DFT-HSE06 predicts that Cs7SiAs7S15 (space group P1) has a calculated band gap of 2.75 eV.

DFT-HSE06 predicts that LiNiPdO4 (space group Imma, no. 74) has a calculated band gap of 2.07 eV.

DFT-HSE06 predicts that Y5ScGa2O2 (space group Amm2, no. 38) has a calculated band gap of 0.00 eV.

QSGW gives O (space group P42/mnm, no. 136) (under 4.5 GPa pressure) a calculated band gap of 8.07 eV.